| compound | symmetry | system | theory | remark | ΔHf (EF = E_VBM + Eg/2) [eV] |
|---|---|---|---|---|---|
| LaInS3 | Pnma | In vacancy, in the growth that favours it most | r2SCAN with HSE06 band edges | further charges may be stable | 1.21 |
| In6Se7 | P21/m | vacant In site, 2e position (0.47, 0.25, 0.77), grown under conditions most conducive to this defect | r2SCAN+rVV10 with HSE06 band edges | - | -0.11 |